Calculated properties

## Nb8Mn in No. 12
DFT-r2SCAN results
volume per atom: 17.5 A^3/atom

## Cs2Ge4O9 in P63/m
DFT-r2SCAN results
electron occupation of the 5p subshell per cesium atom: 5.9
occupied Cs 5p band center relative to the valence band maximum: -5.96 eV
electron occupation of the 4s subshell per germanium atom: 0.5
occupied Ge 4s band center relative to the valence band maximum: -7.59 eV
electron occupation of the 4p subshell per germanium atom: 1.0
occupied Ge 4p band center relative to the valence band maximum: -4.39 eV

## Ca4Hf3GeO12 in No. 2
DFT-r2SCAN results
volume per atom: 12.1 A^3/atom

## Cs6OS2 in No. 164
r²SCAN+D3(BJ) results
minimum optical phonon frequency ω_min at the Γ point (imaginary modes negative): -29.23 1/cm
⟨ε∞⟩: 3.879
n∞ (orientational average): 1.970
ne − no: 0.014

## Cu3Au-type PdCu3
DFT-PBEsol results
K0: 178 GPa

## CsPbScI6 in No. 149
r²SCAN+rVV10 results
minimum scandium–iodine bond distance d_min: 2.90 Å
minimum lead–iodine bond distance d_min: 3.20 Å
minimum cesium–iodine bond distance d_min: 3.75 Å

## Li2MgZrO4 in No. 119
DFT-r2SCAN results
effective mass of electrons: 0.65 m0

## SrCu2SiS4 in No. 121
r²SCAN+D3(BJ)-ATM results
minimum optical phonon frequency ω_min at the Γ point (imaginary modes negative): 58.40 1/cm
⟨ε∞⟩: 6.386
n∞ (orientational average): 2.527

## Ba2Mg2Ga in No. 15, neutral native Ga interstitial (Ga_i), 40-atom cell, from the pure elements
r²SCAN+SOC results
remark: doubtful: it includes the strain energy of another functional's geometry
formation enthalpy: 0.20 eV

## SrBiBS4 in No. 12, valence-band holes
r²SCAN with spin–orbit coupling results
maximum S²σ/τ at 300 K: 5.6 ×10¹⁰ W/(m K² s)
maximum S²σ/τ at 600 K: 13 ×10¹⁰ W/(m K² s)
maximum S²σ/τ at 900 K: 18 ×10¹⁰ W/(m K² s)

## Sr2(VO)3(SeO3)5 in No. 62, on the r2SCAN+U structure
HISS results
theoretical bandgap energy: 5.22 eV

## La2Sn1.5Zr0.5O7 in No. 227, random solid solution
DFT-HSE06 results
theoretical electronic band gap Eg with SOC included: 4.90 eV

## Ba2Pd2Cu15 in R-3m
DFT-r2SCAN results
reflectance at 450 nm: 53 %
reflectance at 550 nm: 54 %
reflectance at 633 nm: 60 %
reflectance at 650 nm: 61 %

## TiFeCoSi in No. 131
DFT-PBEsol results
volume per atom: 11.4 A^3/atom

## zinc cyanamide (ZnCN2) in No. 122, at 600 K
DFT-r2SCAN results
frequency ω at which the normalized cumulative κL reaches 50%: 54 1/cm
frequency ω at which the normalized cumulative κL reaches 90%: 125 1/cm

## FeZn6 in Fm-3m, +2% biaxial strain in the (111) plane
MACE-MPA-0 (machine-learned potential) results
volume per atom: 15.3 A^3/atom